At the r2SCAN meta-GGA level, NiCrN2 in I-42d, No. 122 shows a spin polarisation at Fermi level of -100 %.
At the r²SCAN+rVV10 level, In5Se8 in F-43m, No. 216 shows a spin polarisation at Fermi level of -21 %.
According to r²SCAN+rVV10, CsCu2VBr8 in C2/m, No. 12 has a spin polarisation at Fermi level of 100 %.